With MACE-MPA-0+D3(BJ) (machine-learned potential), we obtain for ScTiNO$_{2}$ in I2$_{1}$2$_{1}$2$_{1}$ a unit cell volume (Z = 4) of 215.7 Å³.